Computed values

Crystal  Space group  Functional  Result  observed
Li2Ni5FeO8  Cmmm  r2SCAN+U, harmonic, at constant volume  harmonic heat capacity at 298 K by r2SCAN+U 318 J/(mol K)  -
PdBi  #194  r2SCAN, harmonic  ratio of the lowest phonon gap's upper edge to its lower (1 if there is no gap) by r2SCAN 1; zero-point energy by r2SCAN 17.3 meV per atom; vibrational entropy at 298 K by r2SCAN 94.8 J/(mol K)  -
AlB2-type NbB₂  -  DFT-PBEsol  entropy at 298.15 K 39.00 J/(mol K)  standard entropy = 37.66 J/(mol K) (298 K)
CaRh2Ge2  I4/mmm  PET-OMAD-S (machine-learned potential)  lowest optical phonon at the zone centre (negative if imaginary) 138.4 cm⁻¹; mean linear thermal expansion coefficient at 300 K 10.72 10⁻⁶/K; mean Grüneisen parameter at 300 K 1.581; heat capacity at constant pressure at 300 K 118.75 J/(mol K); entropy at 298.15 K 161.05 J/(mol K)  -